First-principles data

r2SCAN+D3(BJ) predicts that AuCl3 (P21/c) has a longest distance from Cl to its first shell of neighbours of 2.355 Å.